Computed values

Within r2SCAN, PbSn2ZnTe4 in C2/m, no. 12 is found to have a cell volume V of 490.6 Å³, a number of atoms in the cell of 16 and a volume per atom of 30.66 Å³. Within r2SCAN, Th2C2S in C2/c, no. 15 is found to have a volume of the conventional unit cell (20 atoms) of 382.2 Å³ and a volume per atom of 19.11 Å³. Within Stillinger-Weber (force field), ordered Cd0.5Zn0.5Se in P-4m2, no. 115 is found to have a cell volume (4 atoms) of 100.4 Å³. L11 PtAg in R-3m was studied in PBEsol, where its cell volume V (hexagonal axes, Z = 3) equals 93.48 Å³. TiNbMo2 in Imm2, no. 44 was studied in RPBE, where its volume of the unit cell (Z = 2) equals 134.4 Å³. Within r2SCAN+rVV10, Nb3SbSe6 in P6322, no. 182 is found to have a unit cell volume (Z = 2) of 454.4 Å³ and a volume per atom of 22.72 Å³. Within r2SCAN, NbW3Mo in Fmm2, no. 42 is found to have a unit cell volume (Z = 4) of 324.9 Å³ and a volume per atom of 16.24 Å³. Mn2Cu9Sb in P4/mmm, no. 123 was studied in PET-OMat-S (machine-learned potential), where its unit cell volume (Z = 1) equals 159.1 Å³ and its volume per atom equals 13.26 Å³.